When Nb4N3 (#65) is calculated with r²SCAN+D3(BJ), the volume of the conventional unit cell (Z = 2) is 164.6 Å³. We ran r²SCAN+rVV10 on Zn6NbHf (#123) and found that its volume of the conventional unit cell (8 atoms) is 121.8 Å³. We ran r²SCAN on AlMg3Ba2Ge4 (#115) and found that its volume of the conventional unit cell (10 atoms) is 241.7 Å³. We ran PET-OMat-S (machine-learned potential) on CrV4Se4 (#87) and found that its volume of the conventional unit cell (Z = 2) is 302.1 Å³ and its volume per atom is 16.79 Å³. We ran SevenNet-0 (machine-learned potential) on Ga6Ni4La (#187) and found that its volume of the conventional unit cell (11 atoms) is 169.4 Å³. We ran PET-MAD-S 1.6 (machine-learned potential) on ZnTe (#181) and found that its volume of the conventional unit cell (6 atoms) is 155.8 Å³ and its volume per atom is 25.96 Å³. We ran r²SCAN on HfAlZnN3 (#160) and found that its volume of the conventional unit cell (hexagonal axes) is 207.4 Å³ and its number of formula units Z is 3. We ran HSE on PbBaCl2F2 (#99) and found that its volume of the conventional unit cell (6 atoms) is 132.5 Å³. When AlMoZr (#74) is calculated with r²SCAN, the volume of the conventional unit cell is 214.7 Å³, the number of atoms in the cell is 12 and the volume per atom is 17.89 Å³. When HfClF3 (#69) is calculated with r²SCAN+rVV10, the volume of the conventional unit cell (40 atoms) is 718.4 Å³ and the volume per atom is 17.96 Å³. When GaRhHfSc (#99) is calculated with r²SCAN, the volume of the conventional unit cell (4 atoms) is 71.08 Å³. When Sn3Rh6LaSi (#187) is calculated with r²SCAN, the volume of the conventional unit cell is 191.7 Å³, the number of formula units Z is 1 and the volume per atom is 17.43 Å³. We ran r²SCAN on SnBa2O4 (#55) and found that its volume of the conventional unit cell (14 atoms) is 235.9 Å³ and its volume per atom is 16.85 Å³. When Al2Cu2SrO6 (#140) is calculated with MACE-MPA-0 (machine-learned potential), the volume of the conventional unit cell is 622.4 Å³ and the number of formula units Z is 4. When Co2FePd5 (I4/mmm) is calculated with DFT-LDA, the volume of the conventional unit cell (16 atoms) is 207.4 Å³ and the volume per atom is 12.96 Å³. We ran GGA-PBE on ordered HgSe0.4Te0.6 (#160) and found that its volume of the conventional unit cell (hexagonal axes) is 1030 Å³, its number of atoms in the cell is 30 and its volume per atom is 34.33 Å³. We ran SevenNet-0+D3(BJ) (machine-learned potential) on TaBiPb2O6 (#38) and found that its volume of the conventional unit cell (Z = 2) is 338.6 Å³. When InCu2Sb (#26) is calculated with HSE, the volume of the conventional unit cell (8 atoms) is 150.2 Å³. We ran r²SCAN+rVV10 on Pu2NaCs3Br9 (#164) and found that its volume of the conventional unit cell is 568.2 Å³ and its number of atoms in the cell is 15. We ran r²SCAN+D3(BJ)+SOC on BiSc2Se (#12) and found that its volume of the conventional unit cell is 184.0 Å³, its number of atoms in the cell is 8 and its volume per atom is 23.00 Å³. We ran r²SCAN on TaLa2NaS4O2 (#1) and found that its volume of the conventional unit cell is 214.9 Å³ and its number of atoms in the cell is 10. We ran HSE12s on Al2Au2Sr (#129) and found that its volume of the conventional unit cell (Z = 2) is 214.1 Å³. When α-HgNa is calculated with GGA-PBE, the volume of the conventional unit cell is 425.9 Å³, the number of atoms in the cell is 16 and the volume per atom is 26.62 Å³. When Ti2CsSbO6 (#173) is calculated with r²SCAN, the volume of the conventional unit cell (Z = 2) is 359.8 Å³. We ran vdW-DF on CsLiS (R-3m) and found that its volume of the conventional unit cell (hexagonal axes, 18 atoms) is 587.2 Å³. We ran r²SCAN on Ge3O5 (#14) and found that its volume of the conventional unit cell (64 atoms) is 699.5 Å³ and its volume per atom is 10.93 Å³. When CdPSeS2 (#12) is calculated with HSE06+D3, the volume of the conventional unit cell is 476.5 Å³ and the number of atoms in the cell is 20. When Fe5Zn (Cmmm) is calculated with r²SCAN, the volume of the conventional unit cell is 143.9 Å³, the number of atoms in the cell is 12 and the volume per atom is 11.99 Å³. We ran r²SCAN on Os3ReB (#164) and found that its volume of the conventional unit cell is 125.8 Å³ and its number of atoms in the cell is 10. When SnCuNi2 (#225) is calculated with optB88-vdW, the volume of the conventional unit cell (Z = 4) is 217.5 Å³. When Sn2La (#65) is calculated with GGA-PBEsol, the volume of the conventional unit cell is 333.4 Å³ and the number of atoms in the cell is 12. When BiCaI (#11) is calculated with r²SCAN+rVV10, the volume of the conventional unit cell (6 atoms) is 194.9 Å³.